Compound & Symmetry & Functional & Remark & Result \\
\hline
Mg2ScPd2 intermetallic & #12 & HSE03 & - & unit-cell volume (10 atoms) 177.8 Å³ \\
BaNi2Pt6HgSi8 & P1 & DFT-PBEsol & - & unit cell volume 307.6 Å³; number of atoms in the cell 18 \\
calcium silver tin germanide (Ca2Ag4Sn3Ge) & #38 & DFT-PBEsol & - & volume of the conventional unit cell 456.9 Å³; number of formula units Z 2 \\
WNi3 intermetallic & #223 & DFT-r2SCAN & - & cell volume V (Z = 2) 94.32 Å³ \\
BaBiBO4 & C2/m & DFT-r2SCAN & - & unit cell volume (Z = 4) 438.5 Å³; volume per atom 15.66 Å³ \\
strontium manganese oxide (SrMn7O8) & #156 & r²SCAN+U & - & volume of the unit cell 225.4 Å³; number of atoms in the cell 16 \\
BF3 & #14 & r²SCAN+rVV10 & - & cell volume V (32 atoms) 398.7 Å³ \\
MnFePd3Ni3 intermetallic & #38 & PET-OMat-S (machine-learned potential) & - & unit cell volume 209.5 Å³; number of atoms in the cell 16; volume per atom 13.09 Å³ \\
calcium bismuth tantalum oxide (Ca2BiTaO6) & #123 & DFT-PBEsol & - & unit cell volume (10 atoms) 148.2 Å³ \\
Si-XII & - & DFT-r2SCAN & - & unit cell volume (hexagonal axes) 437.8 Å³; number of atoms in the cell 24; volume per atom 18.24 Å³ \\
calcium molybdenum oxide (Ca2MoO5) & #107 & MACE-MPA-0+D3(BJ) (machine-learned potential) & - & volume of the conventional unit cell (16 atoms) 273.8 Å³ \\
hcp Hf & #194 & DFT-PBE & - & unit cell volume (2 atoms) 45.14 Å³ \\
Ta3S2 & I4/mmm & vdW-DF2 & - & cell volume (10 atoms) 196.8 Å³ \\
zirconium niobium carbide (Zr2NbC2) & #12 & DFT-r2SCAN & - & unit cell volume (Z = 4) 297.2 Å³ \\
Mg2Hg2SSe3 & P3m1 & DFT-PBEsol & - & unit cell volume (8 atoms) 212.7 Å³ \\
ZrHfSrBaO6 & #216 & r²SCAN+D3(BJ)-ATM & - & cell volume 573.8 Å³; number of atoms in the cell 40 \\
zinc titanium tin oxide (Zn2TiSnO6) & #146 & DFT-PBEsol & - & cell volume (hexagonal axes, Z = 3) 321.1 Å³ \\
BaMgCu2Si2 & P-3m1 & DFT-PBEsol & - & cell volume V (Z = 1) 114.1 Å³ \\
CaGeF6 & #148 & DFT-r2SCAN & - & cell volume (hexagonal axes, 24 atoms) 343.7 Å³ \\
RbCsSF6 & #156 & PET-MAD-S 1.6 (machine-learned potential) & - & volume of the conventional unit cell (9 atoms) 154.8 Å³ \\
Cu2MnAl Heusler alloy & Fm-3m & DFT-r2SCAN & - & volume of the conventional unit cell (Z = 4) 206.6 Å³ \\
ilmenite TiCdO3 & - & DFT-PBEsol & - & volume of the conventional unit cell (hexagonal axes) 353.3 Å³; number of formula units Z 6 \\
strontium actinium molybdenum oxide (SrAc2MoO6) & #14 & r²SCAN+U & - & unit cell volume (Z = 2) 313.4 Å³ \\
Ba3Mn2O5 & Immm & DFT-PBEsol & not the ground state & unit cell volume 316.5 Å³; number of atoms in the cell 20 \\
SnIn5SbAs2Te & #1 & PET-OMat-S (machine-learned potential) & - & unit-cell volume (Z = 1) 341.6 Å³ \\
gold aluminum selenide (AuAlSe2) & #164 & DFT (LDA) & - & unit cell volume (Z = 1) 76.86 Å³ \\
lanthanum nickel germanide (LaNiGe) & #109 & DFT-PBEsol & - & volume of the conventional unit cell 245.1 Å³; number of atoms in the cell 12 \\
TiRhAs & F-43m & mBEEF & - & cell volume V 197.3 Å³; number of atoms in the cell 12 \\
Pb4SeTe3 & P4/mmm & DFT (LDA) & - & conventional cell volume 248.7 Å³; number of atoms in the cell 8 \\
La3Al2VO9 & C2/m & r²SCAN+U & - & conventional cell volume (30 atoms) 337.2 Å³; volume per atom 11.24 Å³ \\
PdAu2 intermetallic & #65 & DFT-PBEsol & - & unit cell volume (12 atoms) 193.3 Å³; volume per atom 16.11 Å³ \\
Ti3Cu4Si2 & P-62m & DFT-r2SCAN & - & cell volume V 121.5 Å³; number of atoms in the cell 9; volume per atom 13.50 Å³ \\